{"formula": "BaAuH3", "sg": "P4/mbm", "case": "element: H", "xc": "DFT-r2SCAN", "energy above rivals once emptied of H [meV per atom]": 27}